Calculated properties

| formula | space group | system | method | result |
|---|---|---|---|---|
| tetragonal CuGaGe2P4 | I-42m | temperature: 300 | Boltzmann equation in PET-MAD, on a structure that the potential relaxed and DFT didn't | off-diagonal share of the lattice thermal conductivity at 300 K in an MLIP-based BTE calculation 0.0 %; four-phonon scattering fraction for heat-carrying phonons at 300 K (BTE, MLIP) 12 %; thermal-conductivity-weighted median phonon mean free path at 300 K from the BTE with a machine-learning interatomic potential 404.9 nm |
| Ba2Ca2Sb2Te | P212121 | temperature: 300 | Boltzmann equation in PET-MAD, on a structure that the potential relaxed and DFT didn't | off-diagonal share of the lattice thermal conductivity at 300 K in an MLIP-based BTE calculation 29 %; four-phonon scattering fraction for heat-carrying phonons at 300 K (BTE, MLIP) 7 %; thermal-conductivity-weighted median phonon mean free path at 300 K from the BTE with a machine-learning interatomic potential 7.9 nm |
| hexagonal Ba3Rh(CN)3 | P63/m | temperature: 300 | Boltzmann equation in PET-OMat, on a structure that the potential relaxed and DFT didn't | off-diagonal share of the lattice thermal conductivity at 300 K in an MLIP-based BTE calculation 11 %; four-phonon scattering fraction for heat-carrying phonons at 300 K (BTE, MLIP) 26 %; thermal-conductivity-weighted median phonon mean free path at 300 K from the BTE with a machine-learning interatomic potential 22.4 nm |
| hexagonal KGaGe | P-6m2 | temperature: 300, grain: 50 | Boltzmann equation in PET-MAD, on a structure that the potential relaxed and DFT didn't | off-diagonal share of the lattice thermal conductivity at 300 K in an MLIP-based BTE calculation 1 %; four-phonon scattering fraction for heat-carrying phonons at 300 K (BTE, MLIP) 19 %; thermal-conductivity-weighted median phonon mean free path at 300 K from the BTE with a machine-learning interatomic potential 21.1 nm; mean phonon thermal conductivity κph at 300 K and 50 nm grain size from the Boltzmann transport equation with a machine-learned interatomic potential 3.14 W/(m·K) |
| cubic K2Sn2O3 | - | temperature: 300 | Boltzmann equation in PET-MAD, on a structure that the potential relaxed and DFT didn't | off-diagonal share of the lattice thermal conductivity at 300 K in an MLIP-based BTE calculation 20 %; four-phonon scattering fraction for heat-carrying phonons at 300 K (BTE, MLIP) 17 %; thermal-conductivity-weighted median phonon mean free path at 300 K from the BTE with a machine-learning interatomic potential 16.1 nm |
| orthorhombic K2LiAgTe2 | Cmce | temperature: 300 | Boltzmann equation in PET-MAD, on a structure that the potential relaxed and DFT didn't | off-diagonal share of the lattice thermal conductivity at 300 K in an MLIP-based BTE calculation 19 %; four-phonon scattering fraction for heat-carrying phonons at 300 K (BTE, MLIP) 10 %; thermal-conductivity-weighted median phonon mean free path at 300 K from the BTE with a machine-learning interatomic potential 21.8 nm |
| hexagonal Sr3Co(CN)3 | P63/m | temperature: 300 | Boltzmann equation in PET-OMat, on a structure that the potential relaxed and DFT didn't | off-diagonal share of the lattice thermal conductivity at 300 K in an MLIP-based BTE calculation 20 %; four-phonon scattering fraction for heat-carrying phonons at 300 K (BTE, MLIP) 34 %; thermal-conductivity-weighted median phonon mean free path at 300 K from the BTE with a machine-learning interatomic potential 9.9 nm |
| orthorhombic Cs2BaCdSb2 | Pmc21 | temperature: 300 | Boltzmann equation in PET-OMat, on a structure that the potential relaxed and DFT didn't | off-diagonal share of the lattice thermal conductivity at 300 K in an MLIP-based BTE calculation 38 %; four-phonon scattering fraction for heat-carrying phonons at 300 K (BTE, MLIP) 11 %; thermal-conductivity-weighted median phonon mean free path at 300 K from the BTE with a machine-learning interatomic potential 4.8 nm |
| cubic RhOF | F-43m | temperature: 300 | Boltzmann equation in PET-MAD, on a structure that the potential relaxed and DFT didn't | off-diagonal share of the lattice thermal conductivity at 300 K in an MLIP-based BTE calculation 1 %; four-phonon scattering fraction for heat-carrying phonons at 300 K (BTE, MLIP) 6 %; thermal-conductivity-weighted median phonon mean free path at 300 K from the BTE with a machine-learning interatomic potential 117.0 nm |
| hexagonal LaYF6 | P-6 | temperature: 300 | Boltzmann equation in PET-MAD, on a structure that the potential relaxed and DFT didn't | off-diagonal share of the lattice thermal conductivity at 300 K in an MLIP-based BTE calculation 6 %; four-phonon scattering fraction for heat-carrying phonons at 300 K (BTE, MLIP) 5 % |
| orthorhombic TbAgTe2 | P212121 | temperature: 300 | Boltzmann equation in PET-OMat, on a structure that the potential relaxed and DFT didn't | off-diagonal share of the lattice thermal conductivity at 300 K in an MLIP-based BTE calculation 26 %; four-phonon scattering fraction for heat-carrying phonons at 300 K (BTE, MLIP) 11 %; thermal-conductivity-weighted median phonon mean free path at 300 K from the BTE with a machine-learning interatomic potential 22.3 nm |
| triclinic Na2Ca5I12 | P-1 | temperature: 300 | Boltzmann equation in PET-MAD, on a structure that the potential relaxed and DFT didn't | off-diagonal share of the lattice thermal conductivity at 300 K in an MLIP-based BTE calculation 27 %; four-phonon scattering fraction for heat-carrying phonons at 300 K (BTE, MLIP) 18 %; thermal-conductivity-weighted median phonon mean free path at 300 K from the BTE with a machine-learning interatomic potential 9.6 nm |
| rhombohedral TlCo3TeO8 | R-3m | temperature: 300 | Boltzmann equation in PET-MAD, on a structure that the potential relaxed and DFT didn't | off-diagonal share of the lattice thermal conductivity at 300 K in an MLIP-based BTE calculation 1 %; four-phonon scattering fraction for heat-carrying phonons at 300 K (BTE, MLIP) 3 %; thermal-conductivity-weighted median phonon mean free path at 300 K from the BTE with a machine-learning interatomic potential 46.5 nm |
| hexagonal RbBaYF6 | P-6 | temperature: 300 | Boltzmann equation in PET-MAD, on a structure that the potential relaxed and DFT didn't | off-diagonal share of the lattice thermal conductivity at 300 K in an MLIP-based BTE calculation 15 %; four-phonon scattering fraction for heat-carrying phonons at 300 K (BTE, MLIP) 10 %; thermal-conductivity-weighted median phonon mean free path at 300 K from the BTE with a machine-learning interatomic potential 8.9 nm |
| orthorhombic BiAuO3 | Pnma | temperature: 300 | Boltzmann equation in PET-MAD, on a structure that the potential relaxed and DFT didn't | off-diagonal share of the lattice thermal conductivity at 300 K in an MLIP-based BTE calculation 6 %; four-phonon scattering fraction for heat-carrying phonons at 300 K (BTE, MLIP) 9 %; thermal-conductivity-weighted median phonon mean free path at 300 K from the BTE with a machine-learning interatomic potential 26.0 nm |
| hexagonal NaReN2 | P63/mmc | temperature: 300 | Boltzmann equation in PET-MAD, on a structure that the potential relaxed and DFT didn't | off-diagonal share of the lattice thermal conductivity at 300 K in an MLIP-based BTE calculation 0.0 %; four-phonon scattering fraction for heat-carrying phonons at 300 K (BTE, MLIP) 8 %; thermal-conductivity-weighted median phonon mean free path at 300 K from the BTE with a machine-learning interatomic potential 114.4 nm |